Computed values

| Crystal | Space group | Case | Theory | Remark | Result |
|---|---|---|---|---|---|
| In₂MgN₂ | No. 166 | - | DFT (r2SCAN) | - | number of electrons in occupied 5s states per In atom 0.9; DOS-weighted average of E − E_VBM over occupied In 5s states -5.29 eV; number of electrons in occupied 5p states per In atom 1.2; DOS-weighted average of E − E_VBM over occupied In 5p states -2.95 eV; number of electrons in occupied 2p states per N atom 4.4; DOS-weighted average of E − E_VBM over occupied N 2p states -2.47 eV |
| GaCrB₂O₆ | No. 148 | (01-12)-oriented surface, outermost layer a half-occupied layer of O, subsurface a half-occupied layer of B₂O₂, a half-occupied layer of O and GaCr, from the bulk band edges | hybrid DFT (HSE06) | - | surface electron affinity (EA) 4.1 eV |
| SnGaPtBaGe | No. 39 | - | LAK | - | electronic DOS in a window of about ±0.4 eV centered on the Fermi energy 0.336 states/eV per atom |
| NbO₂ | No. 12 | - | DFT (r2SCAN) | - | optical absorption per unit volume of a small spherical particle in water between 400 and 700 nm 15 μm²/μm³; optical absorption per unit volume of a small spherical particle in water between 700 and 1350 nm 7.2 μm²/μm³ |
| CuAl₂P₄O₁₄ | No. 14 | - | hybrid DFT (HSE06) | - | calculated E_g^dir 4.27 eV |
| In₃PtNb₁₂ | No. 47 | - | DFT (r2SCAN) | - | number of electrons in occupied 4d states per Nb atom 4.3; DOS-weighted average of E − E_F over occupied Nb 4d states -1.90 eV; number of electrons in occupied 5d states per Pt atom 8.7; DOS-weighted average of E − E_F over occupied Pt 5d states -4.39 eV; number of electrons in occupied 5s states per In atom 1.0; DOS-weighted average of E − E_F over occupied In 5s states -6.58 eV |
| C₁₂H₁₁N₅O₂S | No. 7 | - | r2SCAN+rVV10 | - | conduction-band density-of-states effective mass 6.3 m_0; 300 K effective density of conduction-band states N_C 3.9e+20 cm^-3; energy difference between the first and second conduction bands 0.00 eV; hole effective mass m_h* 4.2 m_0; valence band DOS mass 3.5 m_0; effective density of states in the valence band at 300 K 1.7e+20 cm^-3 |
| K₂Te₃ | No. 62 | vacancy on the tellurium sublattice (V_Te), 4c site (0.24, 0.25, 0.79), most favorable growth conditions for this defect | r2SCAN+rVV10 with HSE06 band edges | further charges may be stable | formation energy (E_F = E_g/2) 0.70 eV |
| chalcopyrite CuBSe2 | I-42d | F on Se's site, in the growth that favours it most | r2SCAN with HSE06 band edges | - | formation energy (E_F = E_g/2) 2.13 eV |
| AgTeO₄ | No. 29 | - | DFT (r2SCAN) | - | spacing between the uppermost valence band and the next one of like spin 0.02 eV |
| PtPd₂Ba₈ | No. 12 | - | DFT (r2SCAN) | - | shear modulus μ 6.0 GPa; Young's modulus (Y) 16.0 GPa; Poisson's coefficient ν 0.33; crystal density 4.83 g/cm^3; bulk modulus −V(∂P/∂V) 15.2 GPa |
| SnY₂Te₄ | No. 12 | (20-1)-oriented surface, outermost layer Te, subsurface Y | r2SCAN+rVV10 | - | displacement of surface tellurium atoms away from the middle of the slab 0.15 Å |
| chalcopyrite AlAgS₂ | - | - | DFT (r2SCAN) | - | lowest Γ-point phonon frequency excluding acoustic modes (imaginary reported as negative) 36.29 cm^-1; κ_l,avg (300 K) 1.256 W m-1 K-1; in-plane (⊥ c) lattice thermal conductivity at 300 K 1.307 W m-1 K-1; c-axis phonon thermal conductivity κ_ph at T = 300 K 1.154 W m-1 K-1; Tr(κ_L)/3 at 300 K with zero isotopic mass variance 1.261 W m-1 K-1 |
| Zr₄C₂AsS | No. 187 | - | DFT (r2SCAN) | - | average interband contribution to Im(ε) in the 800–2500 nm range 22 |
| IrCoZnO₆ | No. 163 | - | r2SCAN+U | - | number of electrons in occupied 3d states per Zn atom 9.9; DOS-weighted average of E − E_F over occupied Zn 3d states -4.97 eV; number of electrons in occupied 3d states per Co atom 7.1; DOS-weighted average of E − E_F over occupied Co 3d states -2.65 eV; number of electrons in occupied 5d states per Ir atom 6.0; DOS-weighted average of E − E_F over occupied Ir 5d states -5.26 eV |
| In2Al2AsSb3 | P-4m2 | on the lattice of In2Al2PSb3 | hybrid DFT (HSE06) | - | lowest Γ-point phonon frequency excluding acoustic modes (imaginary reported as negative) 47.28 cm^-1 |